cubic PrB₆ (111) covered by cubic ErSb (100)
functional: r2SCAN+rVV10
separation work: 0.947 J m⁻²
minimum interfacial distance: 2.42 Å
Φ(ErSb) − Φ(PrB₆): 0.108 eV

cubic InAs (110) covered by cubic HoTl (110)
functional: r2SCAN+rVV10
remark: this method failed a lab check: work of separation
separation work: 1.36 J m⁻²

tetragonal Bi₂O₂Se (103) covered by hexagonal YSi₂ (101̄0)
functional: r2SCAN+rVV10
remark: this method failed a lab check: work of separation
separation work: 1.21 J m⁻²

monoclinic InTaO₄ (010) covered by rhombohedral IrF₃ (011̄2)
functional: r2SCAN+rVV10
separation work: 1.59 J m⁻²
minimum interfacial distance: 2.10 Å
interface dipole barrier: 1.62 eV

cubic Bi₁₂GeO₂₀ (100) covered by cubic ZrC (100)
functional: r2SCAN+rVV10
remark: this method failed a lab check: work of separation
separation work: 1.09 J m⁻²

cubic TaN (100) covered by cubic HfN (100)
functional: r2SCAN+rVV10
separation work: 3.57 J m⁻²
minimum interfacial distance: 2.16 Å
Φ(HfN) − Φ(TaN): -0.90 eV

cubic Ca₃PN (110) covered by cubic Al (110), lattice match 2
functional: r2SCAN+rVV10
remark: this method failed a lab check: work of separation
separation work: 1.72 J m⁻²

I4/mcm Ta2Ni(110) on C2/m CuAl(10-1)
functional: r2SCAN+rVV10
separation work: 4.83 J m⁻²
minimum interfacial distance: 2.58 Å
Φ(Ta₂Ni) − Φ(CuAl): -0.50 eV